With r2SCAN+rVV10 and r2SCAN, we obtain for MgCdTe2 in I-42d a frequency of the strongest IR mode of 249 cm-1, a highest infrared intensity among the vibrational modes of 360 km/mol, a sum of infrared (IR) band intensities of 758 km/mol and a highest polar LO phonon frequency of 273 cm-1.